Calculated properties

tetragonal CeRhIn4Sb [#123] | r2SCAN+rVV10 | magnetic moment per formula unit: 0.00 μB
monoclinic La2SiO5 [#14] | r2SCAN | total magnetic moment: 0.00 μB/formula unit
cubic CaHfO3 [#204] | r2SCAN | net moment: 0.00 μB per formula unit
cubic WFeCoSi [#216] | PBEsol (remark: another spin order may be lower) | net magnetic moment per formula unit: 2.40 μB
tetragonal Ag15CuNbP15N32 [#82] | r2SCANh | magnetic moment: 0.00 μB/formula unit
cubic K3Pt4Sn4 [#217] | PBE | net moment: 0.00 μB per formula unit
trigonal Co3SiGe2 [#164] | WC (remark: another spin order may be lower) | magnetic moment: 1.74 μB/formula unit
trigonal Al15Ge16VO48 [#149] | r2SCAN (remark: the magnetic order is undecided) | magnetic moment per formula unit: 2.00 μB
Si2O3 [R-3c] | r2SCAN | total spin moment: 0.00 μB/formula unit
tetragonal Y2Co5As2 [#123] | PBEsol+SOC (remark: another spin order may be lower) | net magnetic moment: 0.77 μB/formula unit
tetragonal Fe2Ir3Zn [#123] | r2SCAN | net moment: 9.13 μB per formula unit
Ru4CoNiAl6 [Cmmm] | PBEsol | total spin moment: 0.47 μB/formula unit